Calculated properties

[r2SCAN meta-GGA] Pb8Cr7OsO32 (P1): cell volume = 709.0 Å³, number of atoms in the cell = 48
[r2SCAN meta-GGA] NbW2Mo8 (C2/m): cell volume (22 atoms) = 349.1 Å³, volume per atom = 15.87 Å³